Q: What does r²SCAN+rVV10 give for R-3m RbHoO2(10-14) on P2/c Lu2WO6(001)?
A: The work of interfacial separation is 1.69 J m-2, the shortest nearest-neighbor distance across the interface is 1.92 Å and the interface dipole is -3.20 eV.

Q: What does r²SCAN+rVV10 give for wurtz-stannite AgCd2GaS4(010) on top of wurtzite-stannite Cu2CdSiSe4(010)?
A: The work of interfacial separation is 0.818 J m-2, the shortest nearest-neighbor distance across the interface is 2.25 Å and the interface dipole is 0.501 eV.

Task: estimate the r²SCAN+rVV10 result for tetragonal Ti5Te4(110) on top of zinc-blende BN(110) (remark: this method failed a lab check: work of separation).
Answer: work of interfacial separation 0.68 J m-2

Q: What does r²SCAN+rVV10 give for cubic ZnSe(100) on top of TiO2(100) [P4_2/mnm]?
A: The work of interfacial separation is 0.278 J m-2, the shortest nearest-neighbor distance across the interface is 2.10 Å and the interface dipole is 0.250 eV.